double perovskite NbLuSr$_{2}$O$_{6}$ by r²SCAN => electron polaron coupling constant α 2.76, conduction-band polaron binding energy 202 meV, mean energy of the longitudinal polar phonons 71 meV
Cu3VTe3S [R3m], electrons by r²SCAN + spin-orbit coupling (remark: The undoped crystal's own electrons and holes change the coefficient by 10 μV/K or more up to 10¹⁹ per cm³ at 600 K and up to 10²⁰ at 900 K, and the second set's often at heavier doping and lower temperature too. Those values, of which some even have their sign reversed, hang on the gap, and on giving electrons and holes the same relaxation time. r2SCAN usually makes a gap too narrow. HSE06 gives these bands a gap of 0.99 eV) => Seebeck coefficient α for a doping density of 1e+18/cm³ at 600 K 76 μV K⁻¹, Seebeck coefficient α for a doping density of 1e+19/cm³ at 600 K -551 μV K⁻¹, Seebeck coefficient α for a doping density of 1e+20/cm³ at 600 K -395 μV K⁻¹, Seebeck coefficient α for a doping density of 1e+21/cm³ at 600 K -207 μV K⁻¹
SnRbP$_{2}$S$_{7}$ [C2] by HSE => calculated smallest direct gap 0.71 eV, calculated band-gap energy (incl. SOC) 0.50 eV
Zn$_{3}$LaP$_{3}$ [P6$_{3}$/mmc] by r²SCAN shifted to the HSE06 gap => refractive index in the long-wavelength limit 3.34, ε$_{inf}$ 11.2, refractive index at a wavelength of 589 nm 4.23, optical anisotropy Δn in the long-wavelength limit 0.021, birefringence Δn at 589 nm 0.689, E$_{onset}$ (direct absorption, α = 1/μm) 1.87 eV
BeZn$_{3}$Te$_{4}$ [P$\bar{4}$3m], temperature: 300 by Boltzmann equation in PET-MAD, on a structure that the potential relaxed and DFT didn't => direction-averaged lattice thermal conductivity at 300 K from the phonon BTE with a machine-learning interatomic potential 19.80 W/m-K, κ$_{L}$ along the highest-κ$_{L}$ direction (BTE, MLIP, 300 K) 19.80 W/m-K, phonon thermal conductivity κ$_{ph}$ in the direction where it is lowest, from the Boltzmann equation with an ML potential at 300 K 19.80 W/m-K, ratio of largest to smallest principal lattice thermal conductivity at 300 K from the phonon Boltzmann equation with a machine-learnt potential 1.00, average isotopically pure lattice thermal conductivity at 300 K (BTE, machine-learning potential) 20.79 W/m-K, mean frequency-normalised phonon linewidth at 300 K from MLIP-based Boltzmann transport 0.69 %
Ga$_{4}$CoY$_{2}$Ge$_{2}$ [I4/mmm] by r²SCAN => nearest-neighbour bond length d(Co–Ga) 2.43 Å, nearest-neighbour bond length d(Ga–Ge) 2.86 Å, nearest-neighbour bond length d(Y–Ge) 2.94 Å
Hg$_{2}$AgPu$_{5}$ [I4/mmm] by r²SCAN => heat of formation -0.23 eV/atom
FeBO$_{3}$ [P2$_{1}$/c] by HSE => calculated smallest direct gap 3.83 eV
Bi$_{8}$Pd$_{3}$Rh [P2/m] by r²SCAN with the coupling to phonons => electronic heat capacity coefficient γ$_{el}$ (r2SCAN functional) 18.31 mJ/(mol K²)
Al$_{2}$Zn$_{5}$Ca [Immm] by r²SCAN => heat of formation -0.17 eV/atom
In$_{4}$SiCS$_{2}$ [I$\bar{4}$2m] by GGA-PBEsol => bulk modulus 68 GPa
CsAuBr2Cl [I4/mmm] by r²SCAN+rVV10 => V$_{zz}$(Cs) -0.35 ×10²¹ V/m², quadrupole asymmetry parameter for cesium 0.00, magnitude of C$_{Q}$(Cs) 0.029 MHz, highest nuclear quadrupole resonance frequency of cesium 0.006 MHz, V$_{zz}$(Br) 55.7 ×10²¹ V/m², quadrupole asymmetry parameter for bromine 0.05